DFT results

KAuPo2 (P4/mbm) was studied in r2SCAN+rVV10, where its volume equals 34.5 Å³/atom.
CaNi2Al3 (P6/mmm) was studied in DFT-PBE, where its volume equals 16.5 Å³/atom.